Crystal, Symmetry, System, Functional, Defect formation enthalpy ΔHf [eV]
Fe2CrCSn, "P4/mmm, No. 123", "neutral Cr_{Sn} defect, 30-atom cell, μi = μi(pure element)", PET-OMat-S (machine-learned potential), 0.44